Simulation summary

hexagonal AlSe (P6_3mc), two-dimensional crystal, 2 layers; r2SCAN+D3(BJ); energy of cleavage 0.25 J m-2
hexagonal SnZnSe2 (P6_3mc), two-dimensional crystal, 3 layers; SevenNet-l3i5+D3(BJ) (machine-learned potential); energy of cleavage 0.34 J m-2
trigonal HfTi2Se6 (P-31m), two-dimensional crystal, 1 layer; r2SCAN+rVV10; energy of cleavage 0.33 J m-2
Sn3S4Se2 (C2/m), sheet, 2 layers; DFT (LDA); energy of cleavage 0.21 J m-2
monoclinic VPtS4 (C2/m), two-dimensional crystal, 1 layer; rVV10; energy of cleavage 0.49 J m-2
monoclinic Zr2NbTe6 (C2/m), two-dimensional crystal, 2 layers; rVV10; energy of cleavage 0.43 J m-2
ZrSnTe4 (Cmc21), sheet, 2 layers; r2SCAN+D3(BJ); energy of cleavage 0.38 J m-2
monoclinic PtTa2S6 (C2/m), two-dimensional crystal, 1 layer; rVV10; energy of cleavage 0.44 J m-2
rhombohedral MgI2 (R-3m), two-dimensional crystal, 3 layers; r2SCAN+D3(BJ); energy of cleavage 0.20 J m-2
monoclinic RuTlOCl4 (C2/m), two-dimensional crystal, 1 layer; rVV10 (remark: doubtful); energy of cleavage 0.37 J m-2
monoclinic Mo2S3Te (C2/m), two-dimensional crystal, 3 layers; rVV10; energy of cleavage 0.47 J m-2
NaCN4H3O (Pmma), sheet, 2 layers; rev-vdW-DF2; energy of cleavage 0.90 J m-2
rhombohedral In2ZrI6 (R-3), two-dimensional crystal, 2 layers; rVV10; energy of cleavage 0.28 J m-2
TiSn2S2Se4 (C2/m), sheet, 2 layers; rVV10; energy of cleavage 0.39 J m-2
monoclinic Hf4PtS10 (C2/m), two-dimensional crystal, 1 layer; r2SCAN+D3(BJ); energy of cleavage 0.33 J m-2
trigonal ZrTi2Te6 (P-31m), two-dimensional crystal, 2 layers; r2SCAN+rVV10; energy of cleavage 0.36 J m-2